r2SCAN predicts that Ti4CoSn intermetallic (P4/mcc) has an occupation n_3d per Ti atom of 2.9, an occupied Ti 3d band center relative to the Fermi level of -1.37 eV, an occupation n_3d per Co atom of 7.9, an occupied Co 3d band center relative to the Fermi level of -2.38 eV, an occupation n_5s per Sn atom of 1.3 and an occupied Sn 5s band center relative to the Fermi level of -8.20 eV.

r2SCAN predicts that YHfTiIr2 intermetallic (I-4m2) has an occupation n_4d per Y atom of 1.8, an occupied Y 4d band center relative to the Fermi level of -2.39 eV, an occupation n_5d per Hf atom of 3.1, an occupied Hf 5d band center relative to the Fermi level of -2.61 eV, an occupation n_3d per Ti atom of 2.8 and an occupied Ti 3d band center relative to the Fermi level of -2.03 eV.

r2SCAN gives the manganese iridium germanide MnIrGe2 (C2/m) an occupation n_4p per Ge atom of 2.8 and an occupied Ge 4p band center relative to the Fermi level of -4.01 eV.

r²SCAN+rVV10 gives the indium aluminum antimonide In2AlSb3 (I-4m2) an occupation n_5p per Sb atom of 3.6 and an occupied Sb 5p band centre relative to the VBM of -2.60 eV.

r2SCAN predicts that YGa6Al (P4/mmm) has an occupation n_3p per Al atom of 1.7 and an occupied Al 3p band center relative to the Fermi level of -5.30 eV.

r2SCAN gives La8RuRhPt2 intermetallic (P2/m) an occupation n_4d per Rh atom of 8.3, an occupied Rh 4d band center relative to the Fermi level of -2.84 eV, an occupation n_5d per Pt atom of 8.8 and an occupied Pt 5d band center relative to the Fermi level of -3.89 eV.

r2SCAN gives CaZnIn2 intermetallic (Cmcm) an occupation n_3d per Zn atom of 10, an occupied Zn 3d band center relative to the Fermi level of -7.78 eV, an occupation n_5s per In atom of 1.4, an occupied In 5s band center relative to the Fermi level of -5.67 eV, an occupation n_5p per In atom of 2.7 and an occupied In 5p band center relative to the Fermi level of -2.87 eV.

r2SCAN gives La4Ir2Sn3Ge2 (C2/m) an occupation n_5d per La atom of 2.2, an occupied La 5d band center relative to the Fermi level of -2.18 eV, an occupation n_4f per La atom of 0.2, an occupied La 4f band center relative to the Fermi level of -1.60 eV, an occupation n_5d per Ir atom of 8.0 and an occupied Ir 5d band center relative to the Fermi level of -2.67 eV.